Simulation summary

According to r2SCAN+rVV10, La2O3 (110) [Ia-3]/Pd (110) [Fm-3m] (remark: this method missed its lab check) has an electronic permittivity of the film along the normal of 4.03.